Simulation summary

Calculations on Sr3NiO4 (space group Pmmm) with r²SCAN+U yield a crystallographic density D<sub>x</sub> of 5.38 g/cm^3 and an energy relative to competing phases of 36 meV/atom. Calculations on amorphous Ge16Ga7S77 with a learned potential yield a dens. of 2.401 g/cm^3, a number density of 35.106 atoms/nm³ and a ⟨r⟩ of 2.477. Calculations on tetragonal La<sub>2</sub>MgNiO<sub>5</sub> (space group I4/mmm) with r²SCAN+U yield a crystallographic density D<sub>x</sub> of 6.31 g/cm^3 and an energy relative to competing phases of 70 meV/atom. Calculations on monoclinic Sc<sub>2</sub>MoO<sub>6</sub> (space group P2/c) with DFT-r2SCAN yield a crystallographic density D<sub>x</sub> of 4.81 g/cm^3, an energy relative to competing phases of 27 meV/atom and an atomisation energy per atom of 6.50 eV per atom. With DFT-r2SCAN, we obtain for cubic Ti<sub>2</sub>Co (space group Fd-3m) a crystallographic density D<sub>x</sub> of 5.86 g/cm^3, an energy relative to competing phases of 65 meV/atom, an atomisation energy per atom of 4.91 eV per atom and a DOS at E<sub>F</sub> of 0.93 per eV per atom. Calculations on a random substitutional alloy of Y<sub>0.625</sub>Gd<sub>0.375</sub>VO<sub>4</sub> (space group I4<sub>1</sub>/amd) with DFT-r2SCAN yield a crystallographic density D<sub>x</sub> of 4.71 g/cm^3 and a V/V<sub>Vegard</sub> − 1 of 0.0 %. When AgSbTe2 (Fm-3m) is measured, the density is 7.12 g/cm³ (composition may be Ag19Sb29Te52). Calculations on orthorhombic AgSbTe<sub>2</sub> (silver antimony telluride) (space group Amm2) with DFT-PBEsol yield a crystallographic density D<sub>x</sub> of 7.570 g/cm^3, a nearest-neighbor distance averaged over all atoms of 2.866 Å, a cell parameter a of 4.225 Å, a length of lattice vector b of 5.926 Å, a c lattice constant of 8.496 Å and a minimum pair distance r<sub>min</sub> around Ag sites of 2.815 Å. Calculations on B<sub>20</sub>Fe<sub>67</sub>W<sub>13</sub> amorphous alloy with DFT-r2SCAN (remark: a learned potential made the glass) yield a dens. of 9.509 g/cm^3, a ⟨CN⟩ of 12.22, a mean bond length of 2.522 Å and a formation energy relative to the pure elements of 0.106 eV per atom. Calculations on cubic CdRh<sub>2</sub>S<sub>4</sub> (space group Fd-3m) with DFT-r2SCAN yield a crystallographic density D<sub>x</sub> of 5.59 g/cm^3, an energy relative to competing phases of -7 meV/atom and an atomisation energy per atom of 4.08 eV per atom. With DFT-r2SCAN, we obtain for trigonal LiAgCu (space group P3m1) a crystallographic density D<sub>x</sub> of 6.807 g/cm^3, a nearest-neighbor distance averaged over all atoms of 2.665 Å, a cell parameter a of 2.748 Å, a c lattice constant of 6.651 Å and an average nearest-neighbor distance at the 12-coordinate Li site of 2.728 Å. With r²SCAN+rVV10, we obtain for amorphous Y38Zn36Si26 oxide (remark: a learned potential made the glass) a mass density ρ<sub>m</sub> of 4.56 g/cm^3. Calculations on hexagonal Ni<sub>3</sub>ZnGe<sub>2</sub> (space group P6/mmm) with DFT-PBEsol yield a crystallographic density D<sub>x</sub> of 7.83 g/cm^3, an energy relative to competing phases of 24 meV/atom and a DOS at E<sub>F</sub> of 0.59 per eV per atom. Calculations on Nb4Mo2Si3Ge (space group Immm) with DFT-r2SCAN yield a crystallographic density D<sub>x</sub> of 7.695 g/cm^3, a nearest-neighbor distance averaged over all atoms of 2.523 Å, a cell parameter a of 7.099 Å, a length of lattice vector b of 9.355 Å and a c lattice constant of 9.364 Å. With DFT-r2SCAN, we obtain for CaIn3Sn2 (space group Cmmm) a crystallographic density D<sub>x</sub> of 6.45 g/cm^3. Calculations on orthorhombic SrIn<sub>2</sub>O<sub>4</sub> (strontium indate) (space group Pnma) with DFT-r2SCAN yield a crystallographic density D<sub>x</sub> of 6.81 g/cm^3, an energy relative to competing phases of -65 meV/atom and an atomisation energy per atom of 4.81 eV per atom. Calculations on monoclinic HgPbS<sub>2</sub> (space group Cm) with DFT-r2SCAN yield a crystallographic density D<sub>x</sub> of 6.762 g/cm^3, a nearest-neighbor distance averaged over all atoms of 2.592 Å, a cell parameter a of 12.86 Å, a length of lattice vector b of 4.223 Å, a c lattice constant of 8.756 Å and an interaxial angle β in the conventional cell of 102.9 degrees.